Calculated properties

vdW-DF-cx gives Cd6MgTe7 (R3m, no. 160) an effective mass of electrons of 0.07 mₑ. r2SCAN meta-GGA gives AcReO4F2 (P1, no. 1) an effective mass of electrons of 6.20 mₑ. r2SCAN+rVV10 gives PaSnSe3 (P21/m, no. 11) an effective mass of electrons of 0.61 mₑ. r2SCAN+U+rVV10 gives scacchite (MnCl2) (R-3m) an effective mass of electrons of 1.80 mₑ. r2SCAN meta-GGA gives double perovskite NaLa2IrO6 an effective mass of electrons of 13.00 mₑ. r2SCAN+D3(BJ) gives C6N6O3 (P21, no. 4) (+1.5% biaxial strain parallel to (001)) (remark: doubtful: the cell may not be fully relaxed) an effective mass of electrons of 2.68 mₑ. r2SCAN+rVV10 gives C10H6F4O4 (P21/c, no. 14) an effective mass of electrons of 8.10 mₑ. r2SCAN meta-GGA predicts that Gd2GeO5 (Pnma, no. 62) has an effective mass of electrons of 0.53 mₑ. DFT (PBEsol) gives Cd3PbSTe3 (P3m1, no. 156) an effective mass of electrons of 0.26 mₑ. r2SCAN+rVV10 gives C10H9F3N2O (P21, no. 4) an effective mass of electrons of 6.30 mₑ. HSE06 hybrid DFT predicts that MgAgAlSe3 (Cm, no. 8) has an effective mass of electrons of 0.19 mₑ. r2SCAN+rVV10 predicts that boron trichloride (P63/m, no. 176) has an effective mass of electrons of 2.50 mₑ.